{"compound": "Ag3TaSe2S2", "space_group": "Cmm2", "system": "for T = 300 K", "method": "r²SCAN+rVV10", "upper cut-off frequency enclosing 50% of the integrated spectral thermal conductivity κ(ω) [1/cm]": 20, "upper cut-off frequency enclosing 90% of the integrated spectral thermal conductivity κ(ω) [1/cm]": 46}